Simulation summary

With r2SCAN, we obtain for MgCu2SiS2Te2 [C2, monoclinic] an electron band mass of 0.22 m_0.
Calculations on Cs2BeBr4 [Pnma, orthorhombic] with r²SCAN+rVV10 yield an electron band mass of 0.36 m_0.
With HSE06, we obtain for ordered Sn0.5Ge2.5N4 [F-43m, cubic] an electron band mass of 0.20 m_0.
Calculations on Hf2ZrSiS8 [P-42m] with GAM yield an electron band mass of 0.50 m_0.